First-principles data

Task: estimate the DFT (LDA) result for rhombohedral GaAsO<sub>3</sub> (R3m, #160).
Answer: harmonic mean of the directional hole effective masses 1.529 m_0

Task: estimate the DFT (r2SCAN) result for orthorhombic Ba<sub>2</sub>SrBi<sub>6</sub>Ta<sub>6</sub>O<sub>27</sub> (Immm, #71).
Answer: effective mass of electrons 0.48 m_0